Simulation summary

GaBAs2 (P-4m2, No. 115) was studied in GGA-PBEsol, where its density ρ equals 5.367 g cm⁻³, its average nearest-neighbor distance ⟨dNN⟩ equals 2.235 Å, its lattice parameter a equals 3.656 Å, its unit-cell edge length c equals 10.66 Å and its mean B-site bond distance (CN = 4) equals 2.153 Å.
Within r2SCAN+rVV10, CaGe2S5 (Fd-3m) is found to have an enthalpy of formation of -0.9 eV/atom.
KNaO (P4/nmm) was studied in HSE06, where its theoretical minimum vertical gap between the valence and conduction bands equals 3.94 eV.
Within r²SCAN, CoMnSrSi2 (P4/mmm, No. 123) is found to have a density ρ of 4.84 g cm⁻³, a decomposition energy ΔEd (compound minus competing phases) of 67 meV atom⁻¹, a cohesive energy per atom of 4.25 eV/atom and a DOS at the Fermi level of 0.39 per eV per atom.
hafnium titanate (HfTiO4) (P2/c, No. 13) was studied in r²SCAN, where its net spin moment equals 0.0 μB per atom.
KLiBe2F6 (P1) was studied in r²SCAN, where its clamped-ion dielectric permittivity ε(∞) equals 1.82.
Within GGA-PBE, YCuIn (P-62m) is found to have an enthalpy of formation of -0.4 eV/atom.
C15 Mo2Zr was studied in GGA-PBEsol, where its bulk modulus B0 equals 203 GPa. As measured, it has a bulk modulus of 200.4 GPa (C15, sample with 5% Mo second phase, 0.7% porosity, ultrasonic velocities).
Within r2SCAN+rVV10, beryllium polyphosphate (BeP2O6) (Cc, No. 9) is found to have a lowest Γ-point optical vibrational wavenumber of 61 cm-1 and a highest optical phonon frequency for q → 0 including the nonanalytic term of 1359 cm-1.
AlZnY (P6_3/mmc, No. 194) was studied in r²SCAN, where its density ρ equals 4.86 g cm⁻³, its decomposition energy ΔEd (compound minus competing phases) equals 9 meV atom⁻¹, its cohesive energy per atom equals 3.57 eV/atom and its DOS at the Fermi level equals 0.57 per eV per atom.
Within r2SCAN+rVV10, sodium aluminum tetrafluoride (NaAlF4) (Cmcm, No. 63) is found to have a wavenumber of the softest optical phonon of -22 cm-1 and a highest optical phonon frequency for q → 0 including the nonanalytic term of 760 cm-1.
PtNaCsAs2 (Cmcm, No. 63) was studied in r2SCAN+rVV10, where its volume per atom equals 27 A^3/atom.
Within r²SCAN, GaAu2LaSi (I4mm, No. 107) is found to have an elastic shear modulus of 46.3 GPa and an E-modulus of 121 GPa.
pyrite-type MgSe2 was studied in G₀W₀@r2SCAN, where its lowest direct QP gap from one-shot GW starting from r2SCAN equals 3.41 eV and its offset of the smallest direct gap above the band gap in G0W0 starting from r2SCAN equals 0.16 eV.
Within HSE06, sanbornite (barium disilicate) is found to have an enthalpy of formation of -3.1 eV/atom. As measured, BaSi2O5 (Pnma) has a formation enthalpy of -2553.1 kJ/mol (298 K).
Within r²SCAN, Ru2Gd3Ge3 (Cmcm, No. 63) is found to have a density ρ of 9.02 g cm⁻³, a decomposition energy ΔEd (compound minus competing phases) of 15 meV atom⁻¹, a cohesive energy per atom of 5.31 eV/atom and a DOS at the Fermi level of 0.39 per eV per atom.
PtSrP2 (P2/m, No. 10) was studied in PET-OMAD, where its thermal pressure coefficient at 300 K from a machine-learning potential equals 2.17 MPa/K.
Within LDA, BaCaAl2Ga6 (C222) (remark: doubtful: it includes the strain energy of another functional's geometry) is found to have a mixing enthalpy with respect to Cmmm BaCaAl8 and Cmmm BaCaGa8 of -26.18 meV atom⁻¹.
Within r²SCAN, Sc2AgAl3 (P-6m2) is found to have a density ρ of 4.18 g cm⁻³, a decomposition energy ΔEd (compound minus competing phases) of 40 meV atom⁻¹, a cohesive energy per atom of 4.05 eV/atom and a DOS at the Fermi level of 0.59 per eV per atom.
NaB2CN (Pbcm, No. 57) was studied in r²SCAN, where its volume per atom equals 11 A^3/atom.
2H delafossite YCuO2 was studied in GGA-PBEsol, where its volume per atom equals 15 A^3/atom.
LaLiSbAs (P4/nmm, No. 129) was studied in GGA-PBE, where its net spin moment equals 0.0 μB per atom.
B2AsSb (P-4m2, No. 115) (+2% biaxial strain parallel to (100)) was studied in GGA-PBEsol, where its unit-cell edge length c equals 5.121 Å, its density ρ equals 5.585 g cm⁻³, its average nearest-neighbor distance ⟨dNN⟩ equals 2.159 Å, its min. Sb–1NN distance equals 2.243 Å, its largest Sb–ligand distance in the first coordination shell equals 2.262 Å and its out-of-plane strain ε⊥ for the (100) orientation equals -0.578 %.
AlBNAs (R3m, No. 160) was studied in LDA, where its lowest zone-center optical phonon frequency (negative if imaginary) equals 153.5 cm-1.
Within r²SCAN, CdZn3Se2STe (Pmm2, No. 25) is found to have a volume per atom of 25 A^3/atom.
Within GGA-PBEsol, zincblende cadmium(II) telluride (F-43m, No. 216) is found to have a theoretical smallest valence-to-conduction band gap at the same k-point of 0.644 eV. In the lab, it shows a band gap of 1.47 eV (zinc blende, 298 K).
rock-salt RbF (Fm-3m) was studied in r²SCAN, where its electron Fröhlich coupling constant α equals 4.54, its electron Fröhlich polaron binding energy E_pol equals 164.0 meV, its Fröhlich hole–LO-phonon coupling constant α equals 13.99, its average LO phonon energy equals 34 meV, its high-frequency relative permittivity used in polaron modelling equals 2.04 and its static relative permittivity εs entering the polaron model equals 6.1.
Zn4Ca3Si2 (C2, No. 5) (spin-restricted) was studied in r²SCAN, where its enthalpy of formation equals -0.4 eV/atom.
Within r2SCAN+rVV10, Tl3CsI4 (Pm-3m, No. 221) is found to have an enthalpy of formation of -0.9 eV/atom.
RuCo3 (P6_3/mmc, No. 194) (double counting: fixed, kelvin: 600) was studied in PBEsol+DMFT at 600 K with a fixed double counting, where its relative DMFT spectral weight of the magnetic ions at the poorer gap edge (taken as 0 for no gap or a gap set by a wide band) equals 0.0 % and its average long-lived magnetic moment of the Co atoms from DMFT equals 0.6 Bohr magnetons.
Within r²SCAN, Pt2ThB2C (I4/mmm, No. 139) is found to have a volume per atom of 13 A^3/atom.
Within GGA-PBEsol, the (111) surface of diamond (carbon) (10.3 Å slab, dangling bonds saturated with H) is found to have a surface electron affinity χ of 0.8 eV.